Computed values

ZnS$_{0.967}$O$_{0.033}$ (P6$_{3}$mc, no. 186), substitutionally disordered alloy; HSE06; computed energy gap including spin-orbit interaction 3.18 eV; computed E$_{g}$ bowing factor 6.59 eV